Simulation summary

[r2SCAN+rVV10] La₆Bi₃Te₂Se [C2/m, no. 12]: elastic shear modulus = 31.6 GPa, elastic modulus (E) = 80.4 GPa, Poisson's ratio (μ) = 0.27, mass density = 7.28 g/cm3, bulk modulus (K) = 58.5 GPa, AU = 2.3
[r2SCAN meta-GGA] CaLa₂Y₂ [R3̄m, no. 166]: d ln M/d ln V = 1.38, bulk modulus (K) = 26.4 GPa
[r2SCAN+rVV10] LiBaNdS₃ [Pnma, no. 62] (remark: 4f levels left out): theoretical electronic band gap = 2.15 eV
[r2SCAN meta-GGA] SrMg₃SiN₄ [I4₁/a, no. 88] (remark: without LO-TO splitting): highest optical phonon frequency at Γ = 847 1/cm
[r2SCAN+rVV10] PbInS2Cl [P21/m]: zz component of the Cl electric-field-gradient tensor in its principal axis system = 13.0 ×10²¹ V/m², EFG asymmetry parameter η at the Cl site = 0.15, magnitude of the Cl quadrupole coupling constant = 25.7 MHz, highest ν_NQR(Cl) = 12.9 MHz
[r2SCAN meta-GGA] Sc₂InIrO₈ [Cmmm, no. 65]: average volume of scandium atoms by Bader partitioning = 8.5 Å³, average volume of indium atoms by Bader partitioning = 12.0 Å³, average volume of iridium atoms by Bader partitioning = 10.0 Å³, average volume of oxygen atoms by Bader partitioning = 13.2 Å³
[r2SCAN meta-GGA] Ca₇Zn₄Ge₆ [Cmmm, no. 65]: mass density = 4.06 g/cm3, E_compound − E_competing phases = 34 meV/atom, atomization energy per atom = 3.20 eV per atom, density of states at the Fermi level = 0.25 per eV per atom
[r2SCAN meta-GGA] Ca₂ScVO₆ [P2₁/c, no. 14]: elastic shear modulus = 97.6 GPa, elastic modulus (E) = 247 GPa, Poisson's ratio (μ) = 0.26, mass density = 3.97 g/cm3, bulk modulus (K) = 175 GPa, AU = 0.09
[r2SCAN+rVV10] C₂₀H₂₅NO₅ [P1, no. 1]: hull distance = 233 meV/atom, atomization energy per atom = 4.73 eV per atom, mass density = 1.42 g/cm3
[r2SCAN+rVV10] Li₃As (101̄0) on BP (110): interface separation energy = 0.616 J m-2, minimum atom–atom distance between film and substrate = 2.20 angstrom, interface dipole potential step ΔV = -2.32 eV
[r2SCAN meta-GGA] Gd2IrO6 [P212121]: O 2p PDOS per atom integrated over occupied states = 4.8, VBM-referenced center of mass of the occupied O 2p partial DOS = -2.78 eV
[Boltzmann equation in r2SCAN, with Mg's mass set to 65.4] MgGeO₃ ilmenite, temperature: 300, grain: 20, mass of: Mg, mass: 65.4: r2SCAN Boltzmann-transport lattice thermal conductivity κ_lat at room temperature, averaged over x, y and z, with the mass of one element artificially changed = 15.29 W/m-K, lattice thermal conductivity along the most conductive direction at room temperature (BTE, r2SCAN, atomic mass of one element changed) = 16.00 W/m-K, lattice thermal conductivity along the least conductive direction at room temperature (BTE, r2SCAN, one element's atomic mass modified) = 13.87 W/m-K, ratio of maximum to minimum directional lattice thermal conductivity at room temperature from the Boltzmann transport equation with r2SCAN and an altered atomic mass for one element = 1.15, isotopically pure average lattice thermal conductivity at room temperature (r2SCAN, BTE, one element's mass changed) = 15.76 W/m-K, average phonon linewidth-to-frequency ratio at room temperature from the r2SCAN Boltzmann transport equation with the mass of one element modified = 1.30 %